hexagonal lutetium osmium germanide (Lu6Os7Ge5) (P-62m) / DFT (r2SCAN) / volume of the conventional unit cell: 316.8 Å³ / number of formula units Z: 1 / volume per atom: 17.60 Å³
rhombohedral potassium terbium sulfide (KTbS2) (R-3m) / B3LYP / volume of the conventional unit cell (hexagonal axes): 325.2 Å³ / number of formula units Z: 3